Computed values

r²SCAN gives monoclinic Cu$_2$Ag$_2$TeO$_6$ [#12] an isochoric heat capacity (50 K) of 57 J/(mol K), an isochoric heat capacity (100 K) of 104 J/(mol K), an isochoric heat capacity (200 K) of 177 J/(mol K), an isochoric heat capacity (298 K) of 218 J/(mol K), an isochoric heat capacity (600 K) of 257 J/(mol K) and an isochoric heat capacity (1000 K) of 268 J/(mol K).
r²SCAN predicts that ZnBeS2 [Pna21] has an isochoric heat capacity (50 K) of 13.6 J/(mol K), an isochoric heat capacity (100 K) of 36.0 J/(mol K), an isochoric heat capacity (200 K) of 67.2 J/(mol K), an isochoric heat capacity (298 K) of 81.6 J/(mol K), an isochoric heat capacity (600 K) of 94.4 J/(mol K) and an isochoric heat capacity (1000 K) of 97.6 J/(mol K).
r2SCAN+rVV10 predicts that monoclinic SbSe$_2$ [#12] has an isochoric heat capacity (50 K) of 35.1 J/(mol K), an isochoric heat capacity (100 K) of 57.3 J/(mol K), an isochoric heat capacity (200 K) of 69.3 J/(mol K), an isochoric heat capacity (298 K) of 72.3 J/(mol K), an isochoric heat capacity (600 K) of 74.1 J/(mol K) and an isochoric heat capacity (1000 K) of 74.7 J/(mol K).
r2SCAN+rVV10 gives AgIn₂AsTe₂ [I-4m2, #119] an isochoric heat capacity (50 K) of 71.4 J/(mol K), an isochoric heat capacity (100 K) of 115.2 J/(mol K), an isochoric heat capacity (200 K) of 139.2 J/(mol K), an isochoric heat capacity (298 K) of 144.6 J/(mol K), an isochoric heat capacity (600 K) of 148.2 J/(mol K) and an isochoric heat capacity (1000 K) of 149.4 J/(mol K).
r²SCAN gives Ba2CdB6O12 [R-3] an isochoric heat capacity (50 K) of 74 J/(mol K), an isochoric heat capacity (100 K) of 158 J/(mol K), an isochoric heat capacity (200 K) of 252 J/(mol K), an isochoric heat capacity (298 K) of 315 J/(mol K), an isochoric heat capacity (600 K) of 428 J/(mol K) and an isochoric heat capacity (1000 K) of 483 J/(mol K).
r²SCAN predicts that cubic GaRhTiMg [#216] has an isochoric heat capacity (50 K) of 20.4 J/(mol K), an isochoric heat capacity (100 K) of 53.2 J/(mol K), an isochoric heat capacity (200 K) of 81.6 J/(mol K), an isochoric heat capacity (298 K) of 90.8 J/(mol K), an isochoric heat capacity (600 K) of 97.2 J/(mol K) and an isochoric heat capacity (1000 K) of 98.8 J/(mol K).
r2SCAN+rVV10 gives Cu2HgSnTe2S2 [Fmm2] an isochoric heat capacity (50 K) of 83.2 J/(mol K), an isochoric heat capacity (100 K) of 140.0 J/(mol K), an isochoric heat capacity (200 K) of 179.2 J/(mol K), an isochoric heat capacity (298 K) of 189.6 J/(mol K), an isochoric heat capacity (600 K) of 196.8 J/(mol K) and an isochoric heat capacity (1000 K) of 198.4 J/(mol K).
In experiments on CaMg(CO3)2 (R-3), the heat capacity is 162 J/(mol K) (dolomite, 293 K). r²SCAN gives dolomite (calcium magnesium carbonate) (CaMg(CO3)2) an isochoric heat capacity (50 K) of 19 J/(mol K), an isochoric heat capacity (100 K) of 65 J/(mol K), an isochoric heat capacity (200 K) of 122 J/(mol K), an isochoric heat capacity (298 K) of 153 J/(mol K), an isochoric heat capacity (600 K) of 205 J/(mol K) and an isochoric heat capacity (1000 K) of 230 J/(mol K).
r²SCAN gives cubic Cr$_4$FeCuSe$_4$S$_4$ [#216] an isochoric heat capacity (50 K) of 69 J/(mol K), an isochoric heat capacity (100 K) of 181 J/(mol K), an isochoric heat capacity (200 K) of 286 J/(mol K), an isochoric heat capacity (298 K) of 318 J/(mol K), an isochoric heat capacity (600 K) of 340 J/(mol K) and an isochoric heat capacity (1000 K) of 346 J/(mol K).
r²SCAN predicts that GaTaO4 [Cmmm] has an isochoric heat capacity (50 K) of 15.0 J/(mol K), an isochoric heat capacity (100 K) of 42.0 J/(mol K), an isochoric heat capacity (200 K) of 87.0 J/(mol K), an isochoric heat capacity (298 K) of 111.6 J/(mol K), an isochoric heat capacity (600 K) of 137.4 J/(mol K) and an isochoric heat capacity (1000 K) of 145.2 J/(mol K).
r2SCAN+rVV10 gives trigonal disilicon tritelluride (Si2Te3) [#162] an isochoric heat capacity (50 K) of 50.5 J/(mol K), an isochoric heat capacity (100 K) of 83.5 J/(mol K), an isochoric heat capacity (200 K) of 108.0 J/(mol K), an isochoric heat capacity (298 K) of 116.0 J/(mol K), an isochoric heat capacity (600 K) of 122.5 J/(mol K) and an isochoric heat capacity (1000 K) of 124.0 J/(mol K).
r²SCAN predicts that rhombohedral Sr$_6$YAlB$_6$O$_{18}$ [#148] has an isochoric heat capacity (50 K) of 90 J/(mol K), an isochoric heat capacity (100 K) of 243 J/(mol K), an isochoric heat capacity (200 K) of 429 J/(mol K), an isochoric heat capacity (298 K) of 534 J/(mol K), an isochoric heat capacity (600 K) of 688 J/(mol K) and an isochoric heat capacity (1000 K) of 752 J/(mol K).
r²SCAN gives tetragonal NiLaSi [#109] an isochoric heat capacity (50 K) of 24.3 J/(mol K), an isochoric heat capacity (100 K) of 48.6 J/(mol K), an isochoric heat capacity (200 K) of 65.4 J/(mol K), an isochoric heat capacity (298 K) of 70.2 J/(mol K), an isochoric heat capacity (600 K) of 73.8 J/(mol K) and an isochoric heat capacity (1000 K) of 74.4 J/(mol K).
r²SCAN gives Gd3ONSe2 [C2/m] an isochoric heat capacity (50 K) of 50.4 J/(mol K), an isochoric heat capacity (100 K) of 99.4 J/(mol K), an isochoric heat capacity (200 K) of 140.0 J/(mol K), an isochoric heat capacity (298 K) of 155.4 J/(mol K), an isochoric heat capacity (600 K) of 169.4 J/(mol K) and an isochoric heat capacity (1000 K) of 172.9 J/(mol K).
r2SCAN+rVV10 gives huangite CaAl$_6$S$_4$O$_{28}$H$_{12}$ an isochoric heat capacity (50 K) of 61 J/(mol K), an isochoric heat capacity (100 K) of 209 J/(mol K), an isochoric heat capacity (200 K) of 495 J/(mol K), an isochoric heat capacity (298 K) of 688 J/(mol K), an isochoric heat capacity (600 K) of 984 J/(mol K) and an isochoric heat capacity (1000 K) of 1107 J/(mol K).
r²SCAN gives tetragonal TaNdNaKO$_5$ [#129] an isochoric heat capacity (50 K) of 40.5 J/(mol K), an isochoric heat capacity (100 K) of 92.7 J/(mol K), an isochoric heat capacity (200 K) of 153.0 J/(mol K), an isochoric heat capacity (298 K) of 181.8 J/(mol K), an isochoric heat capacity (600 K) of 211.5 J/(mol K) and an isochoric heat capacity (1000 K) of 219.6 J/(mol K).